Computed values

Task: estimate the self-consistent phonons (a learned potential corrected by r²SCAN, on DFT's structure as the potential relaxed it when warm) result for La₃MgN in Pm-3m (temperature: 300).
Answer: vibrational entropy at 300 K from SCPH with an r2SCAN-corrected machine-learning potential 202.0 J/(mol K), SCPH stabilisation temperature with a machine-learned force field corrected to the r2SCAN level 0.0 K and anharmonicity score at 300 K for classical nuclei from SCPH with an r²SCAN-corrected ML potential 0.26

Task: estimate the self-consistent phonons (a learned potential corrected by r²SCAN, on DFT's structure as the potential relaxed it when warm) result for LaRh₃P in P4mm (temperature: 300).
Answer: vibrational entropy at 300 K from SCPH with an r2SCAN-corrected machine-learning potential 173.0 J/(mol K), SCPH stabilisation temperature with a machine-learned force field corrected to the r2SCAN level 0.0 K and anharmonicity score at 300 K for classical nuclei from SCPH with an r²SCAN-corrected ML potential 0.20